DFT results

Q: What does r2SCAN+rVV10 give for silver chloride (F-43m)?
A: The total spin moment is 0.00 μB/formula unit.

Task: estimate the HSEsol result for CsTaTe3 (P63mc).
Answer: total spin moment 0.00 μB/formula unit

Q: What does r²SCAN give for D022 VPt3 (I4/mmm)?
A: The total spin moment is 0.00 μB/formula unit.

Q: What does r²SCAN give for ScTa4N5 (P63/mmc)?
A: The total spin moment is 0.00 μB/formula unit.

Q: What does GGA-PBEsol give for MnNi6Cu (P4/mmm) (remark: another spin order may be lower)?
A: The total spin moment is 5.85 μB/formula unit.

Q: What does r²SCAN give for magnesium pyrosulfate (Pa-3)?
A: The total spin moment is 0.00 μB/formula unit.

Task: estimate the rev-vdW-DF2 result for Al2I3Br3 (P31m).
Answer: total spin moment 0.00 μB/formula unit

Q: What does r2SCAN+rVV10 give for ZnHfRuO6 (P212121)?
A: The total spin moment is 2.00 μB/formula unit.

Q: What does r²SCAN give for Y4Zr4N7 (P2/m)?
A: The total spin moment is 0.00 μB/formula unit.

Q: What does r²SCAN give for YCrNi6 (P4/mmm) (remark: another spin order may be lower)?
A: The total spin moment is 1.61 μB/formula unit.

Q: What does SCAN give for FeIr6Pt (P4/mmm) (remark: another spin order may be lower)?
A: The total spin moment is 2.97 μB/formula unit.

Q: What does r2SCAN+rVV10 give for Li3Pd4 (I4/mmm)?
A: The total spin moment is 0.00 μB/formula unit.

Task: estimate the HISS result for MoCu2Al (P63/mmc) (remark: another spin order may be lower).
Answer: total spin moment 1.84 μB/formula unit

Task: estimate the r2SCAN+rVV10 result for Nb3WTe6Se2 (Imm2).
Answer: total spin moment 0.00 μB/formula unit

Task: estimate the r²SCAN result for Co5Ga (C2/m).
Answer: total spin moment 8.50 μB/formula unit

Task: estimate the r²SCAN result for EuAg4Sn (F-43m) (remark: another spin order may be lower).
Answer: total spin moment 6.95 μB/formula unit

Q: What does r²SCAN give for Ca4NiGe3 (C2/m)?
A: The total spin moment is 0.00 μB/formula unit.

Task: estimate the HSE result for NaInGe2O6 pyroxene.
Answer: total spin moment 0.00 μB/formula unit

Task: estimate the r2SCAN+rVV10 result for Sr3Nb2O8 (R-3).
Answer: total spin moment 0.00 μB/formula unit

Q: What does GGA-PBE give for Ni4Hf4Ge7 (I4/mmm)?
A: The total spin moment is 0.00 μB/formula unit.

Q: What does r²SCAN give for CsLi11Nb12O24 (P-3)?
A: The total spin moment is 0.00 μB/formula unit.

Task: estimate the HSE result for Au2Co2TeO6 (C2/m) (remark: another spin order may be lower).
Answer: total spin moment 6.00 μB/formula unit

Q: What does HSE give for Mn2NiO8 (P-3)?
A: The total spin moment is 2.00 μB/formula unit.

Task: estimate the r²SCAN result for KSrYWO6 (F-43m).
Answer: total spin moment 0.00 μB/formula unit